Computed values

- hexagonal TiSiO4 in P-6m2, #187: MACE-MPA-0 (machine-learned potential) cell volume 250.3 Å³, number of atoms in the cell 12
- hexagonal Ba3GaPO7 in P6_3mc, #186: DFT-r2SCAN conventional cell volume 430.8 Å³, number of formula units Z 2, volume per atom 17.95 Å³
- monoclinic SrLaPt4 in C2/m, #12: vdW-DF2 unit-cell volume 307.9 Å³, number of atoms in the cell 12
- tetragonal RbCu2Sb2 in I4/mmm, #139: r2SCAN+rVV10 unit cell volume (Z = 2) 242.7 Å³
- rhombohedral Ta2Nb5 in R-3m, #166: DFT-PBEsol cell volume V (hexagonal axes) 368.9 Å³, number of formula units Z 3, volume per atom 17.57 Å³
- tetragonal Zr2Ni in I4/mcm, #140: DFT-PBEsol unit cell volume (Z = 4) 212.2 Å³
- trigonal CdBe7S5Se3 in P3m1, #156: DFT-PBEsol conventional cell volume 262.6 Å³, number of atoms in the cell 16
- δ-WN in P-6m2, #187: DFT-r2SCAN unit-cell volume (2 atoms) 20.31 Å³
- zincblende BeSe: DFT (LDA) conventional cell volume 131.5 Å³, number of formula units Z 4
- monoclinic Ca2SiSe5 in Cm, #8: HISS unit cell volume 424.7 Å³, number of atoms in the cell 16
- cubic Ca2SnZrO6 in Fm-3m, #225: DFT-PBEsol volume of the conventional unit cell (Z = 4) 534.3 Å³
- La14MgIn in P4/mmm: DFT-r2SCAN unit cell volume (Z = 1) 568.8 Å³